Calculated properties

## C24H28LiN8PrS4 (I-4, No. 82)
r²SCAN+rVV10 results
calculated density: 1.62 g cm⁻³

## Na$_{2}$BiS$_{2}$ (P$\bar{1}$)
r²SCAN+rVV10 results
calculated density: 4.21 g cm⁻³
signed distance to the hull of all other phases (positive above): 89 meV/atom
cohesive energy per atom: 3.09 eV/atom

## Y$_{2}$Ru (Fm$\bar{3}$m), spin-restricted
r2SCAN results
calculated density: 6.02 g cm⁻³
cohesive energy per atom: 5.08 eV/atom
density of states at the Fermi level: 0.409 per eV per atom

## BaHg$_{2}$Bi (Fm$\bar{3}$m)
r²SCAN+rVV10 results
calculated density: 10.18 g cm⁻³
signed distance to the hull of all other phases (positive above): 29 meV/atom
cohesive energy per atom: 2.13 eV/atom
density of states at the Fermi level: 0.64 per eV per atom